Calculated properties

Formula	Symmetry	System	Functional	Remark	Result
ZnSnAsP	#24	p-type carriers	r²SCAN + spin-orbit coupling	The undoped crystal's own electrons and holes change the coefficient by 10 μV/K or more up to 10¹⁸ per cm³ at 900 K, and the second set's often at heavier doping and lower temperature too. Those values hang on the gap, and on giving electrons and holes the same relaxation time. r2SCAN usually makes a gap too narrow. HSE06 gives these bands a gap of 1.13 eV	thermoelectric power at 300 K and a carrier density of 1e+18 cm⁻³ 446 uV/K; thermoelectric power at 300 K and a carrier density of 1e+19 cm⁻³ 260 uV/K; thermoelectric power at 300 K and a carrier density of 1e+20 cm⁻³ 117 uV/K; thermoelectric power at 300 K and a carrier density of 1e+21 cm⁻³ 42 uV/K
Ba$_2$HoSbO$_6$	#225	p-type carriers	r²SCAN + spin-orbit coupling	-	thermoelectric power at 300 K and a carrier density of 1e+18 cm⁻³ 749 uV/K; thermoelectric power at 300 K and a carrier density of 1e+19 cm⁻³ 551 uV/K; thermoelectric power at 300 K and a carrier density of 1e+20 cm⁻³ 354 uV/K; thermoelectric power at 300 K and a carrier density of 1e+21 cm⁻³ 166 uV/K
ZnO	P63mc	electrons	HSE06 + spin-orbit coupling	-	thermoelectric power at 300 K and a carrier density of 1e+18 cm⁻³ -314 uV/K; thermoelectric power at 300 K and a carrier density of 1e+19 cm⁻³ -137 uV/K; thermoelectric power at 300 K and a carrier density of 1e+20 cm⁻³ -35 uV/K
Na2TiO3	C2/c	electrons	HSE06 + spin-orbit coupling	-	thermoelectric power at 300 K and a carrier density of 1e+18 cm⁻³ -638 uV/K; thermoelectric power at 300 K and a carrier density of 1e+19 cm⁻³ -440 uV/K; thermoelectric power at 300 K and a carrier density of 1e+20 cm⁻³ -247 uV/K; thermoelectric power at 300 K and a carrier density of 1e+21 cm⁻³ -90 uV/K